orthorhombic SnSe [#42] | rVV10 | unit cell volume (16 atoms): 481.4 Å³
Ba2ZrSnO6 [P4/mmm] | DFT-PBEsol | unit cell volume (10 atoms): 144.3 Å³
tetragonal HoCuAgIn [#129] | DFT (r2SCAN) | unit cell volume (8 atoms): 153.4 Å³
rhombohedral MgZr<sub>2</sub>Te<sub>3</sub> [#166] | DFT (r2SCAN) | cell volume V (hexagonal axes, 18 atoms): 448.9 Å³
tetragonal Ti<sub>3</sub>RuPd<sub>4</sub> [#123] | DFT (r2SCAN) | unit-cell volume: 120.2 Å³ | number of atoms in the cell: 8
tetragonal Hf<sub>4</sub>CN [#119] | AM05 | conventional cell volume (Z = 2): 188.1 Å³
monoclinic ScTe<sub>2</sub> [#12] | hybrid DFT (HSE06) | conventional cell volume (Z = 4): 324.3 Å³
trigonal BaTaCoO<sub>6</sub> [#149] | DFT-PBEsol | unit-cell volume: 128.6 Å³ | number of formula units Z: 1 | volume per atom: 14.29 Å³
Na3Fe2O5 [P-1] | r2SCAN+U | volume of the conventional unit cell: 214.4 Å³ | number of formula units Z: 2
orthorhombic Pb<sub>2</sub>TeSe [#51] | DFT-PBEsol | unit-cell volume: 251.5 Å³ | number of formula units Z: 2
CrB-type VB | PET-OMAD-S (machine-learned potential) | cell volume (8 atoms): 70.88 Å³
monoclinic K<sub>2</sub>Sr<sub>2</sub>UO<sub>6</sub> [#12] | DFT (r2SCAN) | unit-cell volume (22 atoms): 420.9 Å³